| compound | symmetry | functional | remark | total spin moment per formula unit [μB] |
|---|---|---|---|---|
| ScIn6Sn | P4/mmm, tetragonal | DFT-r2SCAN | - | 0.00 |
| Hf6PtAs2 | P-6, hexagonal | DFT-r2SCAN | - | 0.00 |
| CsLi3Zn2Se4 | P-3m1, trigonal | DFT-r2SCAN | - | 0.00 |
| Co4Rh | I4/m, tetragonal | vdW-DF2 | - | 7.64 |
| Ti3Al (trititanium aluminide) | Pmmn, orthorhombic | DFT-r2SCAN | - | 0.00 |
| BaSr2Tc3O9 | Imma, orthorhombic | DFT-HSE06 | - | 0.00 |
| Zr3MnGa3 | C2/m, monoclinic | DFT-r2SCAN | - | 0.00 |
| Ti6Co7 | R-3m, rhombohedral | DFT-PBEsol | - | 1.61 |
| kyawthuite (bismuth antimonate) | C2/c, monoclinic | DFT-r2SCAN | - | 0.00 |
| FePO4 (iron phosphate) | P-1, triclinic | r2SCAN+U | - | 0.00 |
| BaSrC4 | C2 | DFT-r2SCAN | - | 0.00 |
| Pd2Au2PbSb3 | Imm2, orthorhombic | DFT-r2SCAN | - | 0.00 |
| Na2Co(PO4)F | P63/m, hexagonal | r2SCAN+U | - | 0.00 |
| ErPdSb | F-43m, cubic | PBEsol+SOC | other calculations of this phase find no net moment | 2.57 |
| Li4Mg5Ta2O12 | F222, orthorhombic | DFT-r2SCAN | - | 0.00 |
| BaCaGa4 | P6/mmm, hexagonal | DFT-r2SCAN | - | 0.00 |
| Pb16Ti7SiO32 | Cm, monoclinic | r2SCANh | - | 0.00 |
| metacinnabar (mercury sulfide) | - | HSE06+D3 | - | 0.00 |
| WRh3As5 | P-6m2 | r2SCAN+rVV10 | - | 0.00 |
| SnCu3O4 | Fmm2, orthorhombic | BEEF-vdW | another spin order may be lower | 0.90 |
| TiCo2Pt | Cmmm | DFT-r2SCAN | doubtful; another spin order may be lower | 1.85 |
| SrIrP | P213 | DFT-r2SCAN | - | 0.00 |
| Y7MnIn8Te16 | R-3m, rhombohedral | HSEsol | - | 4.50 |
| Rb2MgZn2Si2H10 | C2/c, monoclinic | DFT-r2SCAN | - | 0.00 |
| Li4Al3Cr3Sb2O16 | Cm, monoclinic | r2SCAN+U | - | 0.00 |
| MgFeSb6 | C2/m, monoclinic | r2SCAN+rVV10 | - | 0.00 |
| Fe4CoIn5 | P4/mmm, tetragonal | DFT-PBEsol | doubtful; another spin order may be lower | 7.49 |
| La2FeRhO6 | P21/c, monoclinic | r2SCAN+U | - | 0.00 |
| Nb3Sb | Pm-3n | DFT-r2SCAN | - | 0.00 |
| hexagonal La2O3 | P-3m1 | DFT-HSE06 | - | 0.00 |
| BaNi2HfO6 | C2, monoclinic | r2SCAN+U | - | 0.00 |
| Co3Al | Immm, orthorhombic | BLYP | another spin order may be lower | 4.28 |